DFT results

At the the bands' velocities (r²SCAN, with PBEsol's spin-orbit correction) level, CaN₂Ta (R3̄m) shows a plasma energy in r2SCAN, with any correction for spin-orbit coupling of 5.33 eV.